formula; symmetry; method; result
Ba₅PtAs₃; P6₃/mcm; r2SCAN; unit cell volume (18 atoms) 635.4 Å³
Cs₂SbIBr₆; Fm3̄m; HSEsol; "unit cell volume 1625 Å³; number of atoms in the cell 40"
Ni₅Cu; P6̄m2; r2SCAN; unit cell volume (Z = 1) 64.15 Å³
CoReO₄; Cmmm; r2SCAN+U+rVV10; "unit cell volume 254.4 Å³; number of formula units Z 4"